Computed values

r2SCAN meta-GGA gives Ca2RhPtGe4 [Amm2] a DOS at E$_{F}$ with SOC of 0.35 per eV per atom.

r2SCAN meta-GGA predicts that Sn$_{15}$La$_{4}$Ca [P4/mmm, no. 123] has a DOS at E$_{F}$ with SOC of 0.62 per eV per atom.

r2SCAN meta-GGA gives PtRu$_{5}$Nb$_{6}$ [C2/m, no. 12] a DOS at E$_{F}$ with SOC of 0.73 per eV per atom and a SOC-corrected cohesive energy of 6.46 eV per atom.

r2SCAN meta-GGA predicts that Ti$_{5}$Ge$_{2}$Sb$_{2}$ [Cmce, no. 64] has a DOS at E$_{F}$ with SOC of 0.56 per eV per atom.

r2SCAN meta-GGA gives D024 Pt$_{3}$Ti a DOS at E$_{F}$ with SOC of 0.24 per eV per atom and a SOC-corrected cohesive energy of 5.92 eV per atom.

r2SCAN meta-GGA predicts that Sc3RhPt2 [Cmmm] has a DOS at E$_{F}$ with SOC of 0.59 per eV per atom and a SOC-corrected cohesive energy of 5.80 eV per atom.

r2SCAN meta-GGA predicts that AlAuCa [P$\bar{6}$2m, no. 189] has a DOS at E$_{F}$ with SOC of 0.46 per eV per atom.

r2SCAN meta-GGA gives IrZrHf$_{2}$N [Cmcm, no. 63] a DOS at E$_{F}$ with SOC of 0.40 per eV per atom and a SOC-corrected cohesive energy of 7.07 eV per atom.

r2SCAN meta-GGA gives YPdTl [P-62m] a DOS at E$_{F}$ with SOC of 0.67 per eV per atom.

r2SCAN meta-GGA predicts that Pt$_{6}$Co$_{5}$Cr [Immm, no. 71] has a DOS at E$_{F}$ with SOC of 0.68 per eV per atom and a SOC-corrected cohesive energy of 4.96 eV per atom.

r2SCAN meta-GGA predicts that NdAu2Ge2 [I4/mmm] has a DOS at E$_{F}$ with SOC of 0.25 per eV per atom.

r2SCAN meta-GGA predicts that Pu [P2$_{1}$/m, no. 11] has a DOS at E$_{F}$ with SOC of 2.00 per eV per atom.

r2SCAN meta-GGA gives Nb$_{8}$TaTi$_{2}$ [C2/m, no. 12] a DOS at E$_{F}$ with SOC of 1.43 per eV per atom and a SOC-corrected cohesive energy of 6.12 eV per atom.

r2SCAN meta-GGA gives HfScY$_{2}$N$_{4}$ [P2/m, no. 10] a DOS at E$_{F}$ with SOC of 0.14 per eV per atom and a SOC-corrected cohesive energy of 6.70 eV per atom.

r2SCAN meta-GGA predicts that Sn$_{6}$CuLa$_{2}$ [Amm2, no. 38] has a DOS at E$_{F}$ with SOC of 0.24 per eV per atom.

r2SCAN meta-GGA predicts that Ir$_{3}$RuV$_{4}$ [Pmc2$_{1}$, no. 26] has a DOS at E$_{F}$ with SOC of 0.37 per eV per atom and a SOC-corrected cohesive energy of 6.01 eV per atom.